DFT results

When KCo2P2 in I4/mmm is calculated with SevenNet-l3i5 (machine-learned potential), the cell volume is 180.4 Å³, the number of atoms in the cell is 10 and the volume per atom is 18.04 Å³.